Computed values

Crystal & Space group & Case & Theory & Result \\
\hline
Ca2 In3 Pt2 Zn1 & Cm & - & r2SCAN & mean Bader basin volume (Ca) 14.1 Å³; mean Bader basin volume (Pt) 27.6 Å³; mean Bader basin volume (Zn) 18.2 Å³; mean Bader basin volume (In) 24.2 Å³ \\
Gd2 Mg1 O6 Si1 & P2₁/c & - & r2SCAN & formation energy -3.40 eV/atom \\
Ag1 Ga3 Sc2 & P3m1 & - & PET-OMat-S (machine-learned potential) & bulk modulus 80 GPa \\
Br9 Cs3 Hg2 Sn1 & P-3m1 & 119Sn Mössbauer spectrum & r²SCAN+rVV10 & isomer shift against CaSnO3 or SnO2 (Sn) 3.59 mm/s; quadrupole splitting (Sn) -0.04 mm/s \\